First-principles data

Within DFT (r2SCAN), In₄HgMg₁₅ [P4/mmm] is found to have a volume of the conventional unit cell of 436.6 Å³ and a number of atoms in the cell of 20.
Within MACE-MPA-0+D3(BJ) (machine-learned potential), Zn₂Pb₄N₂AsP [Pm] (remark: doubtful: it relaxed to a cell whose proportions differ from the given one's by over 8%) is found to have a unit cell volume of 223.6 Å³, a number of formula units Z of 1 and a volume per atom of 22.36 Å³.
Within PET-OMAD-S (machine-learned potential), Ga₂Cu₅ZnCa₄ [Amm2] is found to have a unit-cell volume (24 atoms) of 420.9 Å³ and a volume per atom of 17.54 Å³.
MgCu₂SiS₄ [Pmn2₁] was studied in DFT (r2SCAN), where its conventional cell volume equals 298.1 Å³ and its number of formula units Z equals 2.
CoIrYSi₂ [I-4m2] was studied in optB88-vdW, where its cell volume V equals 158.7 Å³, its number of formula units Z equals 2 and its volume per atom equals 15.87 Å³.
Within DFT-LDA, Li₂SiTe₃ [Imm2] is found to have a unit cell volume of 331.2 Å³, a number of atoms in the cell of 12 and a volume per atom of 27.60 Å³.
NiCo₇Ge₄ [C2/m] was studied in hybrid DFT (HSE06) (remark: doubtful: the cell isn't fully relaxed), where its cell volume (Z = 2) equals 283.2 Å³.
Ga3Al3N4P2 [P3m1] was studied in DFT (r2SCAN), where its cell volume equals 162.7 Å³, its number of atoms in the cell equals 12 and its volume per atom equals 13.55 Å³.
MgSiN₂ [R-3m] was studied in PET-MAD-S 1.6 (machine-learned potential), where its volume of the conventional unit cell (hexagonal axes) equals 100.4 Å³ and its number of formula units Z equals 3.
TiSnS₂Se₂ [P3m1] was studied in rVV10, where its cell volume (Z = 1) equals 140.1 Å³.
Within DFT (r2SCAN), Ca₃N₂ [P-3m1] is found to have a cell volume of 85.65 Å³, a number of formula units Z of 1 and a volume per atom of 17.13 Å³.
GaSc₃O [Pmmm] was studied in DFT (r2SCAN), where its unit cell volume equals 83.96 Å³, its number of formula units Z equals 1 and its volume per atom equals 16.79 Å³.
Np₅Ge₄ [P6₃/mcm] was studied in DFT (r2SCAN), where its unit cell volume (18 atoms) equals 421.4 Å³ and its volume per atom equals 23.41 Å³.
Within r2SCAN+rVV10, BeAg₂Br₄ [I-42m] is found to have a unit cell volume (14 atoms) of 393.3 Å³.
Within PET-OMAD-S (machine-learned potential), ZnHg₄SeTe₄ [R3m] is found to have a conventional cell volume (hexagonal axes) of 963.4 Å³, a number of atoms in the cell of 30 and a volume per atom of 32.11 Å³.
MnSr₃AsF₅ [P4/nmm] was studied in r2SCAN+U, where its volume of the conventional unit cell equals 353.4 Å³ and its number of formula units Z equals 2.
Hf6CrSn2 [P-62m] was studied in DFT (r2SCAN), where its unit cell volume equals 187.5 Å³ and its number of formula units Z equals 1.
Hf₂N₂S [P6₃/mmc] was studied in PET-OMAD-S (machine-learned potential), where its cell volume equals 138.9 Å³, its number of formula units Z equals 2 and its volume per atom equals 13.89 Å³.
Within LAK, Hg₃Cu [Fm-3m] is found to have a cell volume V of 432.6 Å³ and a number of formula units Z of 4.
Within DFT (PBEsol), Ru₂BaO₆ [P-31m] is found to have a unit cell volume of 130.7 Å³, a number of atoms in the cell of 9 and a volume per atom of 14.53 Å³.
Within rev-vdW-DF2, InCl₃ [C2/m] is found to have a unit cell volume of 424.1 Å³ and a number of atoms in the cell of 16.
Within DFT (r2SCAN), AuZn₂TlTe₄ [I-42m] is found to have a unit-cell volume (Z = 2) of 503.4 Å³ and a volume per atom of 31.46 Å³.
AlCoHf [P-62m] was studied in DFT (PBEsol), where its cell volume (Z = 3) equals 134.8 Å³.
Within rVV10, CdSr₂O₂I₂ [C2/m] is found to have a volume of the unit cell (14 atoms) of 367.3 Å³.